Calculated properties

r2SCAN meta-GGA predicts that HfTiZn₂ (space group P4/mmm, tetragonal) has a hafnium 5d occupation number per atom of 3.6, an occupied Hf 5d band center relative to the Fermi level of -1.92 eV, a titanium 3d occupation number per atom of 3.2, an occupied Ti 3d band center relative to the Fermi level of -1.42 eV, a zinc 3d occupation number per atom of 9.9 and an occupied Zn 3d band center relative to the Fermi level of -7.37 eV. r2SCAN meta-GGA gives CaYCuGa (space group F-43m) an yttrium 4d occupation number per atom of 2.2, an occupied Y 4d band center relative to the Fermi level of -1.79 eV, a copper 3d occupation number per atom of 9.8, an occupied Cu 3d band center relative to the Fermi level of -2.73 eV, a gallium 4s occupation number per atom of 1.4 and an occupied Ga 4s band center relative to the Fermi level of -6.08 eV. r2SCAN+rVV10 gives Br₈LiNa₃Tl₄ (space group R3̄m, rhombohedral) a thallium 6s occupation number per atom of 1.9, a DOS-weighted average of E − E_VBM over occupied Tl 6s states of -3.82 eV, a thallium 6p occupation number per atom of 0.8, a bromine 4p occupation number per atom of 5.5 and a DOS-weighted average of E − E_VBM over occupied Br 4p states of -1.92 eV. r2SCAN+rVV10 predicts that TiTa2Te4Se2 (space group P3m1) has a titanium 3d occupation number per atom of 2.6, an occupied Ti 3d band center relative to the Fermi level of -2.68 eV, a tantalum 5d occupation number per atom of 4.1, an occupied Ta 5d band center relative to the Fermi level of -2.29 eV, a tellurium 5s occupation number per atom of 1.8 and an occupied Te 5s band center relative to the Fermi level of -11.05 eV. r2SCAN meta-GGA gives B₅Cu₃Pt₉ (space group P6̄2m, hexagonal) a platinum 5d occupation number per atom of 8.9, an occupied Pt 5d band center relative to the Fermi level of -4.14 eV, a copper 3d occupation number per atom of 9.8, an occupied Cu 3d band center relative to the Fermi level of -2.29 eV, a boron 2p occupation number per atom of 2.5 and an occupied B 2p band center relative to the Fermi level of -5.43 eV. r2SCAN meta-GGA predicts that MnPt (space group P4/mmm) has a manganese 3d occupation number per atom of 5.5, an occupied Mn 3d band center relative to the Fermi level of -3.79 eV, a platinum 5d occupation number per atom of 9.1 and an occupied Pt 5d band center relative to the Fermi level of -4.02 eV. r2SCAN meta-GGA predicts that CuGe₄Rh₃Y₂ (space group P4̄m2, tetragonal) has an yttrium 4d occupation number per atom of 2.0, an occupied Y 4d band center relative to the Fermi level of -2.51 eV, a rhodium 4d occupation number per atom of 8.4, an occupied Rh 4d band center relative to the Fermi level of -2.87 eV, a copper 3d occupation number per atom of 9.7 and an occupied Cu 3d band center relative to the Fermi level of -3.39 eV. r2SCAN+rVV10 gives Sb₃YZn₃ (space group P6₃/mmc, hexagonal) an yttrium 4d occupation number per atom of 2.0, a zinc 3d occupation number per atom of 10, a DOS-weighted average of E − E_VBM over occupied Zn 3d states of -7.90 eV, an antimony 5s occupation number per atom of 1.7, a DOS-weighted average of E − E_VBM over occupied Sb 5s states of -10.05 eV and an antimony 5p occupation number per atom of 4.4. r2SCAN meta-GGA predicts that BCaSn (space group P6̄m2, hexagonal) has a boron 2p occupation number per atom of 3.0, an occupied B 2p band center relative to the Fermi level of -3.42 eV, a tin 5s occupation number per atom of 1.2, an occupied Sn 5s band center relative to the Fermi level of -9.08 eV, a tin 5p occupation number per atom of 3.0 and an occupied Sn 5p band center relative to the Fermi level of -3.83 eV. r2SCAN meta-GGA gives AlGeZr₄ (space group I422, tetragonal) a germanium 4p occupation number per atom of 3.1 and an occupied Ge 4p band center relative to the Fermi level of -2.70 eV. r2SCAN meta-GGA predicts that LuPdCuCd (space group F-43m) has a lutetium 5d occupation number per atom of 2.4, an occupied Lu 5d band center relative to the Fermi level of -2.61 eV, a lutetium 4f occupation number per atom of 14, an occupied Lu 4f band center relative to the Fermi level of -4.96 eV, a palladium 4d occupation number per atom of 9.4 and an occupied Pd 4d band center relative to the Fermi level of -3.21 eV. r2SCAN+U predicts that Ba₃MnO₉Sn₂ (space group P3̄m1, trigonal) has a tin 5p occupation number per atom of 0.9, a DOS-weighted average of E − E_VBM over occupied Sn 5p states of -4.11 eV, an oxygen 2p occupation number per atom of 5.2 and a DOS-weighted average of E − E_VBM over occupied O 2p states of -1.86 eV. r2SCAN meta-GGA predicts that Ca₃Ga₃GePd₂ (space group P6̄2m, hexagonal) has a palladium 4d occupation number per atom of 9.6, an occupied Pd 4d band center relative to the Fermi level of -3.08 eV, a gallium 4s occupation number per atom of 1.4, an occupied Ga 4s band center relative to the Fermi level of -5.80 eV, a gallium 4p occupation number per atom of 2.3 and an occupied Ga 4p band center relative to the Fermi level of -2.54 eV. r2SCAN+U gives BaPuO4 (space group Pbcm) a barium 5p occupation number per atom of 5.9, a DOS-weighted average of E − E_VBM over occupied Ba 5p states of -11.04 eV, a plutonium 6d occupation number per atom of 1.6, a DOS-weighted average of E − E_VBM over occupied Pu 6d states of -3.69 eV, a plutonium 5f occupation number per atom of 4.8 and a DOS-weighted average of E − E_VBM over occupied Pu 5f states of -2.05 eV. r2SCAN+rVV10 gives C₁₈H₁₅Cl₃CoN₂ (space group P1̄, triclinic) a carbon 2p occupation number per atom of 2.7, a DOS-weighted average of E − E_VBM over occupied C 2p states of -5.58 eV, a chlorine 3p occupation number per atom of 5.6 and a DOS-weighted average of E − E_VBM over occupied Cl 3p states of -2.43 eV. r2SCAN meta-GGA gives Ba4YRu3O12 (space group Cm) an oxygen 2p occupation number per atom of 5.0 and a DOS-weighted average of E − E_VBM over occupied O 2p states of -3.66 eV.